formula  symmetry  functional  threshold energy for direct absorption of 1 per micrometer [eV]  calculated absorption edge offset above Eg [eV]  threshold energy for direct absorption of 10 per micrometer [eV]  absorption coefficient at 589 nm from direct transitions [per μm]  photovoltaic efficiency limit of a 0.5 μm film from direct optical transitions [%]
RbCoSbF6  P3  r²SCAN+U shifted to the HSE06 gap  4.93  0.15  5.89  0.00  0.0
Li3OsH7  Cm  r²SCAN shifted to the HSE06 gap  4.63  0.15  4.98  0.00  0.0
ordered LiSr0.5Ca0.5Cl3  R3  r²SCAN+rVV10 shifted to the HSE06 gap  7.08  0.09  7.51  0.00  0.0
C14H10Cl2Fe2O4Si  C2/c  r²SCAN+rVV10 shifted to the HSE06 gap  4.43  0.04  4.45  0.00  0.0
CaCo4(TeO3)4Cl2  C2/c  r²SCAN+U+rVV10 shifted to the HSE06 gap  4.14  0.18  4.60  0.00  0.0
pyroxene LiGe2VO6  -  r²SCAN+U shifted to the HSE06 gap  3.43  0.11  5.44  0.00  0.7
apatite-type SVAP  -  r²SCAN shifted to the HSE06 gap  5.69  0.02  5.77  0.00  0.0
NaLi2Ba3H9  P-3m1  r²SCAN shifted to the HSE06 gap  3.65  0.47  4.37  0.00  0.6